Calculated properties

HfSn2O6 (space group P-31m), +1.2% uniaxial strain along [0001] by DFT (r2SCAN) -> average lateral strain -0.336 %
orthorhombic Co5PdTi6 (space group Immm, No. 71) by DFT (r2SCAN) -> heat of formation -0.42 eV/atom
cubic Ba2CdO6U (space group Fm-3m, No. 225) by PBEsol+U (remark: doubtful) -> hole effective mass (harmonic mean over directions) 1.157 m₀
orthorhombic B4VY (space group Pbam, No. 55) by DFT-PBEsol -> a-axis resistivity at 300 K 62 uOhm cm, electrical resistivity along the b axis at 300 K 46 uOhm cm, ρ_c(300 K) 28 uOhm cm